First-principles data

Crystal & Symmetry & System & Theory & Remark & Result \\
\hline
Ga1 Rh1 Sc1 Zn1 & F4̄3m & - & r2SCAN & - & unscreened Drude ħω_p 5.05 eV; lowest volume plasmon energy Ep 15.54 eV; solar-weighted absorptance of an optically thick sample 49 %; daylight transmission at 10 nm thickness 26 %; avg. Im ε_inter for λ from 800 to 2500 nm 11 \\
MoPt2 & I4/mmm & - & PBEsol & - & DOS within ~0.4 eV of EF 0.704 states/eV per atom; G_Hill 129.5 GPa; aggregate Young's modulus Y (VRH) 337.5 GPa; c11 520.0 GPa; c12 121.5 GPa; c13 211.2 GPa \\
Cu2 S3 Se1 Si1 Zn1 & Cm & - & r2SCAN & - & linear strain along a (%) per 1% increase in volume 0.32; axial strain εb (%) at a volume strain of 1% 0.34; percent expansion of the c axis for 1% volume expansion 0.33 \\
Sc2CoB6 & Pbam & - & r2SCAN & - & average Bader volume per Sc atom 9.1 Å^3; average Bader volume per Co atom 10.1 Å^3; average Bader volume per B atom 8.9 Å^3 \\
Ga1 In2 & C2/m & - & r2SCAN & - & average Bader volume per In atom 25.1 Å^3; average Bader volume per Ga atom 21.3 Å^3 \\
hexagonal WSe₂(0001) with an orthorhombic FeAl₆(001) overlayer & - & - & r²SCAN+rVV10 & - & shortest interatomic distance across the interface 2.71 Å; interface dipole potential 0.197 eV \\
Cd1 Cu2 S4 Sn1 & Pmn2₁ & cadmium vacancy, growth conditions giving the lowest defect formation energy & r²SCAN with HSE06 band edges & further charges may be stable & energy of formation for net charge 0 with the electron chemical potential at the VBM 2.25 eV; energy of formation for net charge -2 with the electron chemical potential at the VBM 2.60 eV \\
monoclinic In₂Ge₂O₇(010) with a tetragonal HfO₂(001) overlayer & - & - & r²SCAN+rVV10 & - & shortest interatomic distance across the interface 2.06 Å \\
Mg1 S1 & F4̄3m & sulfur vacancy & r²SCAN with HSE06 band edges & - & zero-phonon transition energy for electron capture by the q = +2 defect 2.29 eV; Franck–Condon relaxation energy on electron trapping by the +2 charge state 1.13 eV; average phonon energy ⟨ħω⟩ for electron trapping at a defect of charge +2 22 meV; S (Huang–Rhys, lower bound) for e⁻ capture at q = +2 50.2; classical energy barrier to non-radiative electron capture by the defect in charge state +2 0.30 eV; emission maximum assuming radiative electron capture by a center of charge +2 1.16 eV \\
half-Heusler ZrCoSb & F4̄3m & - & HSE06, corrected for spin-orbit coupling & - & calculated direct gap Eg^dir 2.44 eV \\
Na2 O4 Sb1 Tl1 & I4̄2m & - & r2SCAN & - & electron effective mass m* 0.89 m0 \\
Cs2TiF6 & Fm-3m & electrons & r²SCAN with spin–orbit coupling & The electrons are so heavy that they may hop rather than move in bands, which the calculation assumes & S at carrier concentration 1e+18 cm⁻³ and T = 900 K -879 μV/K; S at carrier concentration 1e+19 cm⁻³ and T = 900 K -681 μV/K; S at carrier concentration 1e+20 cm⁻³ and T = 900 K -482 μV/K; S at carrier concentration 1e+21 cm⁻³ and T = 900 K -282 μV/K \\
monoclinic TiS₃(001) with a cubic BaF₂(110) overlayer & - & - & r²SCAN+rVV10 & - & work per unit area to separate the interface into two free surfaces 0.290 J/m²; shortest interatomic distance across the interface 3.23 Å; interface dipole potential -0.271 eV \\
Ge7 Pb3 Sn6 & Pm & - & PBEsol & - & ΔEf 0.2 eV per atom \\
cubic InP & F4̄3m & complex of a silicon dopant on an indium site and hydrogen at an interstitial site & HSE06 & - & metastable (+/2+) level relative to the valence band maximum 1.15 eV; metastable (+/2+) level's depth below the conduction band minimum 0.20 eV; metastable (0/+) level relative to the valence band maximum 0.39 eV; metastable (0/+) level's depth below the conduction band minimum 0.97 eV \\
Hf3 O8 Zr1(114) surface & I4̄2m & half a layer of O termination above half a layer of O and HfZr, from the bulk band edges & r2SCAN & - & conduction band minimum below the vacuum level 3.3 eV \\
F8 Li2 Np1 Sr1 & C2 & - & r²SCAN+U & - & dNN(Li–F) 1.89 Å; dNN(Np–F) 2.24 Å; dNN(Sr–F) 2.45 Å \\
Ca1 Pd4 Zn2 & Fmmm & - & r2SCAN & - & average Bader volume per Ca atom 12.9 Å^3; average Bader volume per Pd atom 18.8 Å^3; average Bader volume per Zn atom 13.8 Å^3 \\
Co2 In1 Sc2 & Immm & - & r2SCAN & - & ρλ along the worst axis 33.3 ×10⁻¹⁶ Ω m² \\
NdPm2SmN4 & P2/m & - & r2SCAN & - & volume per atom 17 Å³ per atom \\
N2 O2 S3 & C2/c & under 6 GPa pressure & rVV10 & - & volume per atom 14 Å³ per atom \\
Hf3 Ir3 Ti2 & P6₃/mcm & - & r2SCAN & - & magnitude of ms(Ti) with SOC 0.24 μ_B \\
rhombohedral KSmS₂(101̄4) with a cubic CoAl(110) overlayer & - & - & r²SCAN+rVV10 & - & shortest interatomic distance across the interface 2.34 Å; interface dipole potential 2.30 eV \\
alpha-TiPt & - & uniaxial ε_[001] = +4.5%, ε⊥ = 0 & PET-OMat-S (machine-learned potential) & - & E(ε) − E(0) 26.39 meV/atom; uniaxial stress (+ tensile, − compressive) 11.38 GPa \\
CaAuCuSi2 & F222 & - & PET-OMat-S (machine-learned potential) & - & volume per atom 18 Å³ per atom \\
Be1 Cd3 Te4 & P4̄3m & - & HSE06 & - & net magnetization 0.0 Bohr magnetons per atom \\
Y8GeP3Se4 & R-3m & - & r2SCAN & - & unscreened Drude ħω_p 4.21 eV; unscreened plasma energy (minimum over polarisation directions) 3.79 eV; lowest volume plasmon energy Ep 1.39 eV; width of the transparency window above the plasmon 0.03 eV; solar-weighted absorptance of an optically thick sample 61 %; daylight transmission at 10 nm thickness 59 % \\
Ga5 In3 S3 Se5 & P3m1 & under 3 GPa pressure & r²SCAN+D3(BJ) & - & lowest optical phonon frequency at Γ (imaginary shown as negative) 19.07 cm^-1 \\
Au2 Pd1 Sn6 & C2/m & - & r2SCAN & - & CIE L* 87; redness (a*) -1; CIE b* -1; CIELAB chroma 1 \\
C1 Ga1 Zr2 & R3m & - & r2SCAN & - & 2p orbital population per C atom (occupied states) 3.2; occupied C 2p band centre relative to EF -3.10 eV \\
Ag4 In1 Mn3 & I4/mmm & - & PBEsol+DMFT & not the ground state & largest local d moment surviving at long times in the paramagnet 3.769 μ_B; largest instantaneous d-electron local moment 3.856 μ_B \\
Ta(110) on AlF3(10−10) (rhombohedral trifluoride structure) & - & - & r²SCAN+rVV10 with HSE06 band edges & - & n-type SBH 3.32 eV \\